Computed values

When GaV3O9 [C2/c, monoclinic] is calculated with r2SCAN+U, the unit cell volume (52 atoms) is 780.0 Å³ and the volume per atom is 15.00 Å³.
When NiZnGa [P42/mmc, tetragonal] is calculated with HSE06, the unit cell volume (6 atoms) is 89.73 Å³.
When BaAl2O4 [C2] is calculated with rigid-ion Morse (force field) (remark: doubtful), the unit cell volume is 413.5 Å³, the number of atoms in the cell is 28 and the volume per atom is 14.77 Å³.
We ran r2SCAN on ordered Mg0.5Cd0.5S [Pmc21, orthorhombic] and found that its unit cell volume is 191.7 Å³ and its number of atoms in the cell is 8.
We ran HSE06 on ordered Ba0.5Ca0.5Se0.5Te0.5 [Cm, monoclinic] and found that its unit cell volume is 1103 Å³ and its number of atoms in the cell is 32.
When rock-salt lead(II) selenide is calculated with PET-OMAD-S (machine-learned potential), the unit cell volume (8 atoms) is 227.5 Å³.
We ran PBEsol on Cs2SnCl2I2 [I4/mmm, tetragonal] and found that its unit cell volume is 574.7 Å³ and its number of atoms in the cell is 14.
We ran PBE on ZrGeSi4N8 [R3m, rhombohedral] and found that its unit cell volume (hexagonal axes) is 408.2 Å³ and its number of formula units Z is 3.
When Sc3AsSe3 [I4132, cubic] is calculated with r2SCAN, the unit cell volume is 1301 Å³ and the number of formula units Z is 8.
When MoPt3 [I4/mmm, tetragonal] is calculated with PBEsol, the unit cell volume (8 atoms) is 119.4 Å³.
When Cr2Cu2SbS6 [C2/m, monoclinic] is calculated with HSE06, the unit cell volume (22 atoms) is 472.9 Å³.
We ran r2SCAN on Li2ReO3 [R-3c, rhombohedral] and found that its unit cell volume (hexagonal axes) is 316.1 Å³ and its number of formula units Z is 6.
When VFe5 [P2/m, monoclinic] is calculated with PET-OMat-S (machine-learned potential), the unit cell volume (6 atoms) is 69.98 Å³.
We ran PBEsol on BaYPb [I4/mmm] and found that its unit cell volume (12 atoms) is 437.4 Å³.
We ran r2SCAN+rVV10 on Sc3CuN [R-3c] and found that its unit cell volume (hexagonal axes) is 483.6 Å³ and its number of atoms in the cell is 30.
When MnFe11Co4Pd2Ni2 [I4mm, tetragonal] is calculated with PET-OMat-S (machine-learned potential), the unit cell volume (Z = 2) is 478.9 Å³.